First-principles data

orthorhombic La2Zn2Sn (space group Immm) by DFT-HSE06 -> calculated energy gap 0.00 eV
WCo3 (space group I4/mmm) by PBEsol+DMFT -> calculated energy gap 0.00 eV
orthorhombic Mn2Pt3Au3 (space group Pmmm) by DFT-r2SCAN -> calculated energy gap 0.00 eV
tetragonal RbNaIn2Br8 (space group I-4m2) by DFT-HSE06 -> calculated energy gap 4.07 eV
tetragonal Ni5Pd (space group P4/mmm) by BLYP -> calculated energy gap 0.00 eV
orthorhombic CaCoH4 (space group Cmcm) by DFT-HSE06 -> calculated energy gap 0.00 eV
rhombohedral Ge3Bi2Te6 (space group R3m), at 6 GPa by DFT-HSE06 -> calculated energy gap 0.00 eV [expt.: Ge3Bi2Te6 (R-3m) at ambient pressure: band gap 0.24 eV (0 K)]
La8CuMn7O24 (space group Pm-3m) by r2SCAN+U -> calculated energy gap 0.00 eV
NaSnF2Br (space group P21/m) by HSE12s -> calculated energy gap 4.10 eV
triclinic PbMg39O40 (space group P-1) by DFT-HSE06 -> calculated energy gap 4.08 eV
Cs2NaBP2 (space group C2/m) by r2SCAN+rVV10 -> calculated energy gap 2.04 eV
monoclinic Mg4Te3S (space group Cm) by RS-DDH -> calculated energy gap 3.14 eV
Au2SnO3 (space group P212121) by DFT-r2SCAN -> calculated energy gap 0.72 eV
orthorhombic lithium tetraselenophosphate (space group Pmn2_1), at 3 GPa by DFT-HSE06 -> calculated energy gap 2.94 eV
monoclinic Mg3Cd2Zn3O8 (space group Cm), at 12 GPa by DFT-PBEsol -> calculated energy gap 0.60 eV
monoclinic barium chromate(V) (space group C2) by DFT-HSE06 -> calculated energy gap 2.32 eV
orthorhombic Ba4Au3Ge (space group Pmm2) by DFT-r2SCAN -> calculated energy gap 0.00 eV
rhombohedral TiGeO3 (space group R-3) by DFT-HSE06 -> calculated energy gap 1.91 eV
rhombohedral CaCu4P2 (space group R-3m), +1% biaxial strain in the (0001) plane by DFT-HSE06 -> calculated energy gap 0.00 eV
cubic ZnRh2Te4 (space group Fd-3m) by DFT-HSE06 -> calculated energy gap 0.46 eV
orthorhombic Ca3PdN (space group Pnma) by DFT-r2SCAN -> calculated energy gap 0.00 eV
monoclinic Rb2Hg2SnTe4 (space group C2/m) by DFT-HSE06 -> calculated energy gap 0.75 eV
monoclinic K2LiTl3Cl6 (space group C2/m) by DFT-HSE06 -> calculated energy gap 4.23 eV
cubic Ca8N (space group Fm-3m) by DFT-r2SCAN -> calculated energy gap 0.00 eV